crystal & symmetry & functional & result \\
\hline
CaMg(PO4)F & C2/c & r2SCAN & volume of the unit cell (Z = 4) 363.8 Å³; volume per atom 11.37 Å³ \\
monoclinic Ag$_2$NpO$_2$(PO$_4$)$_2$ & No. 12 & r2SCAN & volume of the unit cell 424.2 Å³; number of formula units Z 2 \\
tetragonal CaHgC$_4$N$_4$S$_4$ & No. 82 & r2SCAN & volume of the unit cell 565.7 Å³; number of atoms in the cell 28 \\
half-Heusler NaZnSb & No. 216 & PBEsol & volume of the unit cell (Z = 4) 272.1 Å³; volume per atom 22.67 Å³ \\
ZrNbCu2 & Amm2 & PBE & volume of the unit cell (8 atoms) 131.1 Å³; volume per atom 16.38 Å³ \\
LiZnAsS4 & I-4 & r2SCANh & volume of the unit cell 312.1 Å³; number of atoms in the cell 14 \\
NaCuSeF & P4/nmm & r2SCAN+rVV10 & volume of the unit cell 136.1 Å³; number of atoms in the cell 8 \\
Ca2TiSnO6 & P4/mmm & PBEsol+U & volume of the unit cell (10 atoms) 122.2 Å³; volume per atom 12.22 Å³ \\
cubic BeBi$_3$PS$_4$ & No. 215 & revTPSS & volume of the unit cell 220.0 Å³; number of atoms in the cell 9; volume per atom 24.44 Å³ \\
tetragonal ScHfZnGa & No. 99 & PET-OMat-S (machine-learned potential) & volume of the unit cell 73.92 Å³; number of atoms in the cell 4 \\
RbPaI2Br8 & P-1 & r2SCAN+rVV10 & volume of the unit cell 447.7 Å³; number of atoms in the cell 12; volume per atom 37.31 Å³ \\
rhombohedral SrNiF$_6$ & No. 166 & PBEsol & volume of the unit cell (hexagonal axes, 24 atoms) 290.0 Å³ \\